Calculated properties

TaO2(100) deposited on SrN6(011) / r²SCAN+rVV10 (remark: this method failed a lab check: work of separation) / interfacial work of separation: 0.839 J/m2
4H-SiC, Mg-O pair (Mg_Si–O_i) / hybrid DFT (HSE06) / magnetic moment (q = +1): 1 μ_B / magnetic moment (q = 0): 0 μ_B / magnetic moment (q = -1): 1 μ_B / magnetic moment (q = -2): 0 μ_B
CaCo2Sn2 (space group I4/mmm) / LAK / density of electronic states g(E) within roughly 0.2 eV on either side of the Fermi level: 0.396 states/eV per atom
C10H14Cl6N4Sn (space group P-1, No. 2) / r²SCAN+rVV10 shifted to the HSE06 gap / n(589 nm) at 29° from the a axis: 1.66 / refractive index n at 61° from [010] (λ = 589 nm): 1.84 / principal index of refraction at λ = 589 nm with vibration direction 30° from c: 2.00